Formula  Space group  System  Method  Remark  Result
hexagonal La2O3  P-3m1  interstitial O (O_i)  PBE0  the host may rearrange around O_i(+2)  transition level above valence band (+2/0) 1.20 eV
MoAl5  P6322  -  DFT (r2SCAN)  -  electrons per atom (filled shells, Mo 4d) 5.8; band centre from the Fermi level (filled shells, Mo 4d) -2.17 eV; electrons per atom (filled shells, Al 3p) 2.1; band centre from the Fermi level (filled shells, Al 3p) -4.34 eV
Mg2PtCu  Fm-3m  -  DFT (r2SCAN)  -  electrons per atom (filled shells, Pt 5d) 9.5; band centre from the Fermi level (filled shells, Pt 5d) -3.42 eV; electrons per atom (filled shells, Cu 3d) 9.9; band centre from the Fermi level (filled shells, Cu 3d) -3.04 eV
Y2ScCu6  P6/mmm  -  DFT (r2SCAN)  -  mean Bader basin volume (Y) 15.3 Å³; mean Bader basin volume (Sc) 12.0 Å³; mean Bader basin volume (Cu) 18.9 Å³